First-principles data

Q: What does r2SCAN and r2SCAN+rVV10 give for CuInSiSe4 (I-4) (remark: signs depend on the cell's orientation)?
A: The Pockels coefficient (r51) is -3.33 pm/V, the Pockels coefficient (r41) is -3.27 pm/V, the Pockels coefficient (r13) is -3.13 pm/V and the Pockels coefficient (r63) is -2.97 pm/V.

Task: estimate the r2SCAN and r2SCAN+rVV10 result for Ba(PF6)2 (P1) (remark: signs depend on the cell's orientation).
Answer: Pockels coefficient (r12) 2.11 pm/V, Pockels coefficient (r61) 2.03 pm/V, Pockels coefficient (r22) -2.00 pm/V, Pockels coefficient (r52) 0.45 pm/V, Pockels coefficient (r41) 0.39 pm/V and Pockels coefficient (r63) 0.15 pm/V

Q: What does r2SCAN give for BaSiTeO6 (P312) (remark: signs depend on the cell's orientation)?
A: The Pockels coefficient (r22) is 1.45 pm/V and the Pockels coefficient (r41) is 0.20 pm/V.

Task: estimate the r2SCAN result for Nb2Si2O8(SO4) (Cc) (remark: signs depend on the cell's orientation).
Answer: Pockels coefficient (r11) 1.62 pm/V, Pockels coefficient (r23) 1.53 pm/V, Pockels coefficient (r42) 1.20 pm/V, Pockels coefficient (r33) 1.01 pm/V, Pockels coefficient (r13) -0.82 pm/V and Pockels coefficient (r31) 0.65 pm/V